{"formula": "Al3 As2 Ga4 N5", "sg": "Cm, No. 8", "xc": "PET-MAD-S 1.6 (machine-learned potential)", "cell volume (28 atoms) [Å³]": 380.5}